When ZrTiCl (P-3m1, No. 164) is calculated with vdW-DF-cx, the cell volume is 121.4 Å³ and the number of atoms in the cell is 6.
We ran r2SCAN+rVV10 on AuAgCd<sub>2</sub> (Fm-3m, No. 225) and found that its volume of the conventional unit cell is 296.5 Å³, its number of formula units Z is 4 and its volume per atom is 18.53 Å³.
We ran DFT (PBEsol) on PdPtSi (P-62m, No. 189) and found that its unit cell volume (9 atoms) is 127.7 Å³.
When tetragonal titanium dihydride is calculated with PET-MAD-S 1.6 (machine-learned potential) (remark: doubtful: it relaxed to a cell whose proportions differ from the given one's by over 8%), the unit cell volume is 43.34 Å³ and the number of formula units Z is 2.